First-principles data

Mg2La3In [Cmmm, No. 65] by PBEsol -> unit-cell volume (12 atoms) 356.3 Å³